DFT results

Within r²SCAN, rhombohedral Y₂AsP (space group R3̄m) is found to have a M_tot of 0.00 μB per formula unit. Ba2Pd3O4Br2 (space group I4/mmm) was studied in rev-vdW-DF2, where its M_tot equals 0.00 μB per formula unit. Within r²SCAN+U, monoclinic Ba₂V₃O₉·H₂O (space group Cm) (remark: the magnetic order is undecided) is found to have a M_tot of 1.00 μB per formula unit. orthorhombic V₁₁Cr (space group Cmmm) was studied in r²SCAN, where its M_tot equals 0.00 μB per formula unit. Within r²SCAN+U, cubic NiCr₃O₆ (space group Ia3̄) is found to have a M_tot of 6.0 μB per formula unit. Within r²SCAN, orthorhombic BaNiZn₂ (space group Cmcm) is found to have a M_tot of 0.00 μB per formula unit. Within r²SCAN, NiCu7 (space group Fm-3m) is found to have a M_tot of 0.00 μB per formula unit. Within r²SCAN, tetragonal ScNi₄P₂ (space group P4₂/mnm) is found to have a M_tot of 0.00 μB per formula unit.